Computed values

Task: estimate the PBE0 result for Al on Ga's site next to N on O's site in InGaZnO4 (P2/m) (an ordered alloy) (remark: Al_Ga–N_O(+4) has rearranged away from the named sites; Al_Ga–N_O(+4) may not be converged).
Answer: charge-state transition level (+4/+2) referenced to the VBM 1.45 eV

Q: What does DD-RSH-CAM give for N on Se's site in Hg3Se2Cl2 (I213)?
A: The charge-state transition level (+3/+2) referenced to the VBM is 0.37 eV, the charge-state transition level (+3/+2) under the CBM is 3.17 eV, the charge-state transition level (0/-1) referenced to the VBM is 2.42 eV and the charge-state transition level (0/-1) under the CBM is 1.12 eV.

Q: What does hybrid DFT (HSE06) give for the point defect V_Mg in orthorhombic MgO4Zn3 (#31)?
A: The charge-state transition level (-1/-2) referenced to the VBM is 1.51 eV and the charge-state transition level (-1/-2) under the CBM is 1.69 eV.

Task: estimate the DD-RSH-CAM result for the point defect V_O in monoclinic Bi3InMo2O12 (#15) (at (0.1, 0.04, 0.72), Wyckoff 8f) (remark: further charges may be stable).
Answer: charge-state transition level (+2/0) referenced to the VBM 3.75 eV

Task: estimate the PBE0 result for B on Si's site next to Mg on Si's site in alpha-quartz SiO2 (P3221) (remark: the host may rearrange around B_Si–Mg_Si(+2)).
Answer: charge-state transition level (+2/0) referenced to the VBM 0.49 eV

Q: What does DD-RSH-CAM give for the point defect H_i in monoclinic O8V2W (#8) (remark: further charges may be stable)?
A: The charge-state transition level (+1/0) referenced to the VBM is 2.38 eV and the charge-state transition level (+1/0) under the CBM is 1.37 eV.

Task: estimate the r²SCAN+rVV10 with HSE06 band edges result for the point defect V_Al in rhombohedral AlSbTeZn (#160) (remark: further charges may be stable).
Answer: charge-state transition level (+1/-1) referenced to the VBM 0.52 eV, charge-state transition level (+1/-1) under the CBM 1.53 eV, charge-state transition level (-1/-2) referenced to the VBM 0.54 eV, charge-state transition level (-1/-2) under the CBM 1.51 eV, charge-state transition level (-2/-3) referenced to the VBM 1.30 eV and charge-state transition level (-2/-3) under the CBM 0.75 eV

Q: What does DD-RSH-CAM give for Ge on P's site in skutterudite IrP3 (Im-3)?
A: The charge-state transition level (0/-1) referenced to the VBM is 0.00 eV and the charge-state transition level (0/-1) under the CBM is 0.51 eV.

Q: What does r²SCAN+rVV10 with HSE06 band edges give for I on Se's site in BaSe3 (P-421m) (site 4e at 0.19 0.69 0.48)?
A: The charge-state transition level (+1/0) referenced to the VBM is 0.97 eV, the charge-state transition level (+1/0) under the CBM is 0.94 eV, the charge-state transition level (0/-1) referenced to the VBM is 1.42 eV and the charge-state transition level (0/-1) under the CBM is 0.50 eV.

Task: estimate the hybrid DFT (HSE06) result for Si on Al's site next to a vacancy of Al in θ-Al2O3 (C2/m) (remark: the host may rearrange around Si_Al–v_Al(-1)).
Answer: charge-state transition level (-1/-2) referenced to the VBM 1.96 eV and charge-state transition level (-1/-2) under the CBM 4.61 eV

Q: What does hybrid DFT (HSE06) give for V_Zn-Ag_Zn in zinc-blende ZnS (remark: Ag_Zn–v_Zn can rearrange into a lower defect)?
A: The charge-state transition level (-1/-2) referenced to the VBM is 1.51 eV, the charge-state transition level (-1/-2) under the CBM is 1.87 eV, the charge-state transition level (-2/-3) referenced to the VBM is 1.88 eV and the charge-state transition level (-2/-3) under the CBM is 1.49 eV.

Task: estimate the r²SCAN+rVV10 with HSE06 band edges result for Se on Sb's site in RbSb2 (C2/m) (site 4i at 0.43 0 0.18).
Answer: charge-state transition level (+1/0) referenced to the VBM 0.22 eV, charge-state transition level (+1/0) under the CBM 0.66 eV, charge-state transition level (0/-1) referenced to the VBM 0.37 eV and charge-state transition level (0/-1) under the CBM 0.51 eV

Task: estimate the DFT (r2SCAN) result for Li_Al-Ca_Al in 2H-aluminium nitride (remark: the host may rearrange around Ca_Al–Li_Al(+2); the host may rearrange around Ca_Al–Li_Al(+1)).
Answer: charge-state transition level (+2/+1) referenced to the VBM -0.35 eV

Q: What does r²SCAN with HSE06 band edges give for the point defect Li_Zn in kesterite-type copper zinc tin selenide?
A: The charge-state transition level (0/-1) referenced to the VBM is 0.03 eV and the charge-state transition level (0/-1) under the CBM is 0.75 eV.

Q: What does DFT (r2SCAN) give for Mg on B's site next to a vacancy of B in h-BN (P63/mmc) (remark: Mg_B–v_B(+1) can rearrange into a lower defect; Mg_B–v_B(0) can rearrange into a lower defect; Mg_B–v_B(0) has rearranged away from the named sites; Mg_B–v_B can rearrange into a lower defect)?
A: The charge-state transition level (+1/0) referenced to the VBM is -0.61 eV.

Task: estimate the hybrid DFT (HSE06) result for the point defect V_F in monoclinic BaF10Ti2 (#15) (at (0.08, 0.36, 0.55), Wyckoff 8f) (remark: further charges may be stable).
Answer: charge-state transition level (+1/0) referenced to the VBM 5.22 eV and charge-state transition level (+1/0) under the CBM 0.98 eV

Task: estimate the hybrid DFT (HSE06) result for the point defect Cl_S in tetragonal AcFS (#129).
Answer: charge-state transition level (+1/0) referenced to the VBM 2.89 eV and charge-state transition level (+1/0) under the CBM 0.02 eV

Task: estimate the hybrid DFT (HSE06) result for B on Si's site next to Ti on Si's site in beta-Si3N4 (P63/m).
Answer: charge-state transition level (0/-1) referenced to the VBM 0.79 eV, charge-state transition level (0/-1) under the CBM 4.99 eV, charge-state transition level (-1/-2) referenced to the VBM 4.08 eV and charge-state transition level (-1/-2) under the CBM 1.69 eV

Task: estimate the r²SCAN with HSE06 band edges result for C on P's site in AlGeP (P3m1) (site 1c at 2/3 1/3 0.41).
Answer: charge-state transition level (0/-1) referenced to the VBM 0.04 eV and charge-state transition level (0/-1) under the CBM 1.25 eV

Task: estimate the PBE0 result for Ta_Hf-Al_Hf in hafnium zirconate (#7) (ordered alloy structure) (remark: the host may rearrange around Al_Hf–Ta_Hf(+2)).
Answer: charge-state transition level (+2/+1) referenced to the VBM 0.78 eV

Task: estimate the DD-RSH-CAM result for the point defect V_Te in antifluorite dipotassium telluride (remark: further charges may be stable).
Answer: charge-state transition level (+2/+1) referenced to the VBM 1.79 eV, charge-state transition level (+2/+1) under the CBM 2.45 eV, charge-state transition level (+1/0) referenced to the VBM 2.96 eV and charge-state transition level (+1/0) under the CBM 1.27 eV

Task: estimate the r²SCAN with HSE06 band edges result for F on Se's site in Cu2HgGeSeS3 (Cm) (remark: further charges may be stable).
Answer: charge-state transition level (+1/-1) referenced to the VBM 0.87 eV and charge-state transition level (+1/-1) under the CBM 0.07 eV

Task: estimate the hybrid DFT (HSE06) result for the point defect V_Cu in tetragonal AgCuHgS4Si (#82).
Answer: charge-state transition level (0/-1) referenced to the VBM 0.06 eV and charge-state transition level (0/-1) under the CBM 1.40 eV

Q: What does hybrid DFT (HSE06) give for the point defect S_Cd in orthorhombic Cd4SSe3 (#31) (Wyckoff position 2a (0, 0.83, 0.48))?
A: The charge-state transition level (+2/+1) referenced to the VBM is 0.10 eV, the charge-state transition level (+2/+1) under the CBM is 1.62 eV, the charge-state transition level (+1/0) referenced to the VBM is 0.46 eV, the charge-state transition level (+1/0) under the CBM is 1.27 eV, the charge-state transition level (0/-2) referenced to the VBM is 1.54 eV and the charge-state transition level (0/-2) under the CBM is 0.18 eV.